{"formula": "NiAu", "sg": "R-3m", "xc": "AM05", "unit cell volume (hexagonal axes) [Å³]": 83.33, "number of formula units Z": 3}
{"formula": "Rb2Sr2W3O12", "sg": "R-3m", "xc": "r²SCAN", "volume of the conventional unit cell (hexagonal axes, 57 atoms) [Å³]": 811.1}
{"formula": "anatase titania", "xc": "GGA-PBE", "cell volume V [Å³]": 140.0, "number of formula units Z": 4}
{"formula": "Re3Co", "sg": "R-3m", "xc": "r²SCAN", "unit cell volume (hexagonal axes) [Å³]": 487.4, "number of atoms in the cell": 36}